- CaNH [Pnma, No. 62]: r²SCAN total spin moment per formula unit 0.00 μB
- Fe-Pt compound Fe₅Pt₄ [I4/mmm, No. 139]: r²SCAN total spin moment 16.92 μB per formula unit
- Zr-Co-Sn compound Zr₁₈Co₅Sn₄ [Pm, No. 6]: r²SCAN total magnetic moment per formula unit 3.64 Bohr magnetons
- SmAu2Ge2 [I4/mmm]: r²SCAN (remark: other calculations of this phase find no net moment) net magnetic moment 5.73 μB per formula unit